r2SCAN meta-GGA run on ScTi2Co9 (R-3m, no. 166) finished: principal EFG component Vzz at the Sc site = 3.07 ×10²¹ V/m², electric field gradient asymmetry η at the scandium nucleus = 0.01, magnitude of the Sc quadrupole coupling constant = 16.3 MHz, highest-frequency Sc NQR line = 3.50 MHz, principal EFG component Vzz at the Ti site = 1.74 ×10²¹ V/m², electric field gradient asymmetry η at the titanium nucleus = 0.12
r2SCAN meta-GGA run on KLi4Cu3F12 (Im-3, no. 204) finished: principal EFG component Vzz at the K site = 0.00 ×10²¹ V/m², principal EFG component Vzz at the Li site = 0.05 ×10²¹ V/m², electric field gradient asymmetry η at the lithium nucleus = 0.00, magnitude of the Li quadrupole coupling constant = 0.053 MHz, highest-frequency Li NQR line = 0.026 MHz, principal EFG component Vzz at the Cu site = -17.3 ×10²¹ V/m²
r2SCAN meta-GGA run on CrSb2 (chromium diantimonide) (C2/c, no. 15) finished: principal EFG component Vzz at the Cr site = 1.53 ×10²¹ V/m², electric field gradient asymmetry η at the chromium nucleus = 0.81, magnitude of the Cr quadrupole coupling constant = 5.53 MHz, highest-frequency Cr NQR line = 3.06 MHz, principal EFG component Vzz at the Sb site = -28.5 ×10²¹ V/m², electric field gradient asymmetry η at the antimony nucleus = 0.88
r2SCAN meta-GGA run on NbCoRh (Cmcm) finished: principal EFG component Vzz at the Nb site = -2.30 ×10²¹ V/m², electric field gradient asymmetry η at the niobium nucleus = 0.43, magnitude of the Nb quadrupole coupling constant = 17.8 MHz, highest-frequency Nb NQR line = 2.92 MHz, principal EFG component Vzz at the Co site = -0.58 ×10²¹ V/m², electric field gradient asymmetry η at the cobalt nucleus = 0.70
r2SCAN+rVV10 run on Ba2SbO2SI (P21/m, no. 11) finished: principal EFG component Vzz at the Sb site = -32.6 ×10²¹ V/m², electric field gradient asymmetry η at the antimony nucleus = 0.06, magnitude of the Sb quadrupole coupling constant = 429 MHz, highest-frequency Sb NQR line = 128 MHz, principal EFG component Vzz at the O site = 8.22 ×10²¹ V/m², electric field gradient asymmetry η at the oxygen nucleus = 0.13
r2SCAN meta-GGA run on CaRh2As2 (I4/mmm) finished: principal EFG component Vzz at the As site = 10.2 ×10²¹ V/m², electric field gradient asymmetry η at the arsenic nucleus = 0.00, magnitude of the As quadrupole coupling constant = 76.9 MHz, highest-frequency As NQR line = 38.5 MHz
r2SCAN meta-GGA run on CaLa2Y6 (P-1, no. 2) finished: principal EFG component Vzz at the Ca site = 0.80 ×10²¹ V/m², electric field gradient asymmetry η at the calcium nucleus = 0.59, magnitude of the Ca quadrupole coupling constant = 0.786 MHz, highest-frequency Ca NQR line = 0.162 MHz
r2SCAN meta-GGA run on CuAu4Zn3 (I4/mmm) finished: principal EFG component Vzz at the Cu site = 0.10 ×10²¹ V/m², electric field gradient asymmetry η at the copper nucleus = 0.00, magnitude of the Cu quadrupole coupling constant = 0.519 MHz, highest-frequency Cu NQR line = 0.260 MHz
r2SCAN meta-GGA run on MgPt9In2 (P4/mmm, no. 123) finished: principal EFG component Vzz at the Mg site = -0.08 ×10²¹ V/m², electric field gradient asymmetry η at the magnesium nucleus = 0.00, magnitude of the Mg quadrupole coupling constant = 0.388 MHz, highest-frequency Mg NQR line = 0.116 MHz, principal EFG component Vzz at the In site = 0.56 ×10²¹ V/m², electric field gradient asymmetry η at the indium nucleus = 0.00
r2SCAN+rVV10 run on CsBiHgTe3 (Cmcm, no. 63) finished: principal EFG component Vzz at the Cs site = 3.19 ×10²¹ V/m², electric field gradient asymmetry η at the cesium nucleus = 0.09, magnitude of the Cs quadrupole coupling constant = 0.265 MHz, highest-frequency Cs NQR line = 0.057 MHz, principal EFG component Vzz at the Bi site = 13.0 ×10²¹ V/m², electric field gradient asymmetry η at the bismuth nucleus = 0.18
r2SCAN meta-GGA run on HfCu2Au (Pmmn, no. 59) finished: principal EFG component Vzz at the Hf site = 8.23 ×10²¹ V/m², electric field gradient asymmetry η at the hafnium nucleus = 0.61, magnitude of the Hf quadrupole coupling constant = 670 MHz, highest-frequency Hf NQR line = 138 MHz, principal EFG component Vzz at the Cu site = 1.60 ×10²¹ V/m², electric field gradient asymmetry η at the copper nucleus = 0.43
r2SCAN+U run on LiTlNiF6 (P42nm, no. 102) finished: principal EFG component Vzz at the Ni site = -0.57 ×10²¹ V/m², electric field gradient asymmetry η at the nickel nucleus = 0.23, magnitude of the Ni quadrupole coupling constant = 2.23 MHz, highest-frequency Ni NQR line = 1.13 MHz
r2SCAN meta-GGA run on CuPuSnS3 (P21/m, no. 11) finished: principal EFG component Vzz at the Cu site = -1.08 ×10²¹ V/m², electric field gradient asymmetry η at the copper nucleus = 0.92, magnitude of the Cu quadrupole coupling constant = 5.77 MHz, highest-frequency Cu NQR line = 3.26 MHz, principal EFG component Vzz at the Sn site = -8.32 ×10²¹ V/m², electric field gradient asymmetry η at the tin nucleus = 0.07
r2SCAN+rVV10 run on PbAlBrCl4 (C2/m, no. 12) finished: principal EFG component Vzz at the Pb site = 25.0 ×10²¹ V/m², electric field gradient asymmetry η at the lead nucleus = 0.70, principal EFG component Vzz at the Al site = -0.76 ×10²¹ V/m², electric field gradient asymmetry η at the aluminum nucleus = 0.38, magnitude of the Al quadrupole coupling constant = 2.71 MHz, highest-frequency Al NQR line = 0.791 MHz
r2SCAN meta-GGA run on ErNi10Si2 (P4/nmm, no. 129) finished: principal EFG component Vzz at the Si site = -3.05 ×10²¹ V/m², electric field gradient asymmetry η at the silicon nucleus = 0.59
r2SCAN+rVV10 run on Rb3AgSe2 (R-3c, no. 167) finished: principal EFG component Vzz at the Se site = 16.2 ×10²¹ V/m², electric field gradient asymmetry η at the selenium nucleus = 0.00
r2SCAN+rVV10 run on Tl2TiCl5F (I4mm, no. 107) finished: principal EFG component Vzz at the Tl site = 4.11 ×10²¹ V/m², electric field gradient asymmetry η at the thallium nucleus = 0.01, principal EFG component Vzz at the Ti site = -5.17 ×10²¹ V/m², electric field gradient asymmetry η at the titanium nucleus = 0.00, magnitude of the Ti quadrupole coupling constant = 30.9 MHz, highest-frequency Ti NQR line = 6.61 MHz
r2SCAN meta-GGA run on SrCa2Ga2 (P4/mbm) finished: principal EFG component Vzz at the Sr site = 5.51 ×10²¹ V/m², electric field gradient asymmetry η at the strontium nucleus = 0.00, magnitude of the Sr quadrupole coupling constant = 40.6 MHz, highest-frequency Sr NQR line = 6.77 MHz, principal EFG component Vzz at the Ca site = 2.26 ×10²¹ V/m², electric field gradient asymmetry η at the calcium nucleus = 0.31
r2SCAN meta-GGA run on Mg3Rh2Pd (P4/mmm, no. 123) finished: principal EFG component Vzz at the Rh site = 0.38 ×10²¹ V/m², electric field gradient asymmetry η at the rhodium nucleus = 0.00, principal EFG component Vzz at the Pd site = -3.52 ×10²¹ V/m², electric field gradient asymmetry η at the palladium nucleus = 0.00, magnitude of the Pd quadrupole coupling constant = 56.1 MHz, highest-frequency Pd NQR line = 16.8 MHz
r2SCAN meta-GGA run on YbZn2P2 (P-3m1) finished: principal EFG component Vzz at the Zn site = 1.04 ×10²¹ V/m², electric field gradient asymmetry η at the zinc nucleus = 0.00, magnitude of the Zn quadrupole coupling constant = 3.07 MHz, highest-frequency Zn NQR line = 0.921 MHz, principal EFG component Vzz at the P site = -0.86 ×10²¹ V/m², electric field gradient asymmetry η at the phosphorus nucleus = 0.00
r2SCAN meta-GGA run on TaGa2Al (I4/mmm) finished: principal EFG component Vzz at the Ta site = -13.8 ×10²¹ V/m², electric field gradient asymmetry η at the tantalum nucleus = 0.00, magnitude of the Ta quadrupole coupling constant = 1058 MHz, highest-frequency Ta NQR line = 227 MHz, principal EFG component Vzz at the Ga site = -3.97 ×10²¹ V/m², electric field gradient asymmetry η at the gallium nucleus = 0.00
r2SCAN meta-GGA run on AgAu5Al2 (Immm, no. 71) finished: principal EFG component Vzz at the Ag site = 3.10 ×10²¹ V/m², principal EFG component Vzz at the Al site = 2.81 ×10²¹ V/m², electric field gradient asymmetry η at the aluminum nucleus = 0.34, magnitude of the Al quadrupole coupling constant = 9.95 MHz, highest-frequency Al NQR line = 2.92 MHz
r2SCAN meta-GGA run on LiBe4P3 (R-3m, no. 166) finished: principal EFG component Vzz at the Li site = -0.011 ×10²¹ V/m², electric field gradient asymmetry η at the lithium nucleus = 0.00, magnitude of the Li quadrupole coupling constant = 0.010 MHz, highest-frequency Li NQR line = 0.005 MHz
r2SCAN meta-GGA run on BaIn4 (I4/mmm, no. 139) finished: principal EFG component Vzz at the Ba site = 2.77 ×10²¹ V/m², electric field gradient asymmetry η at the barium nucleus = 0.00, magnitude of the Ba quadrupole coupling constant = 15.8 MHz, highest-frequency Ba NQR line = 7.91 MHz